At the PBE level, LaYB8 in Cmmm shows a magnetic moment per formula unit of 0.00 μB. At the PBE level, MnAl in Pm-3m (remark: another spin order may be lower) shows a net magnetic moment of 1.85 μB/formula unit. According to PBEsol, Ni7Pd in Fm-3m has a net moment m per formula unit of 4.82 Bohr magnetons. At the HSE06+D3 level, HgTeSe2 in C2/m shows a total magnetic moment of 0.00 μB per formula unit. According to r2SCAN, Hf5B6 in Cmmm has a magnetic moment per formula unit of 0.00 μB. At the PBEsol level, Mn2FeCo3Ni6 in Pmm2 (remark: another spin order may be lower) shows a magnetic moment of 16.74 μB/formula unit. According to r2SCAN+U+rVV10, ilmenite-type MnSnO3 in R-3 has a magnetic moment of 0.00 μB per formula unit. At the vdW-DF3-opt2 level, CsNaAu2Te2 in Ibam shows a magnetic moment of 0.00 μB per formula unit. According to PBEsol, HfZrC in Imma has a net magnetic moment of 0.00 μB/formula unit. At the r2SCAN level, Gd2CoSi2 in C2/m shows a total magnetic moment of 13.97 μB per formula unit. According to PBE, Ni3Pd in P-6m2 (remark: another spin order may be lower) has a net magnetisation of 2.35 μB per formula unit. According to r2SCAN, NiPt5Al2 in Pbam has a total spin moment of 1.34 μB per formula unit. According to r2SCAN+U, LiNiO2 in I-4m2 has a magnetic moment per formula unit of 0.00 μB. At the PBEsol level, Mn5CoSi6 in Immm (remark: not the ground state) shows a net magnetisation of 7.89 μB per formula unit. According to r2SCAN+rVV10, anti-Th3P4-type Gd4Bi3 has a total spin moment of 31.00 μB/formula unit. According to r2SCANh, GeSb4Se4 in P-3m1 has a net moment of 0.00 μB/formula unit. According to r2SCAN+rVV10, Rb2SeF6 in Fm-3m has a total spin moment per formula unit of 0.00 μB. At the r2SCAN level, LiBaBi in P-62m shows a total magnetic moment of 0.00 μB per formula unit. According to r2SCAN+rVV10, MgSnSe in R-3m has a magnetic moment of 0.00 μB per formula unit. At the r2SCAN level, TlBa4In3O10 in Pma2 shows a net magnetisation of 0.00 μB per formula unit. According to optB88-vdW, Fe3CoSi4 in R3 has a net magnetic moment of 1.18 μB/formula unit. According to r2SCAN, spinel HgCr2Se4 has a magnetic moment per formula unit of 6.00 μB. At the PBEsol level, Co4InBi in P-6m2 (remark: another spin order may be lower) shows a magnetic moment of 3.71 μB/formula unit. At the r2SCAN+U+rVV10 level, WMo2O6 in P42/mnm shows a magnetic moment of 0.00 μB/formula unit.